Computed values

| Compound | Space group | System | Method | Percentage of magnetic-ion-derived states at the poorer edge of the DMFT gap Eg, reported as 0 if Eg is zero or set by a wide band [%] |
|---|---|---|---|---|
| MgSe4Ti2 | Fd-3m | j: 0.3, double counting: fixed, bands: pbesol, kelvin: 600 | PBEsol+DMFT at 600 K with J = 0.3 eV and a fixed double counting | 0.00 |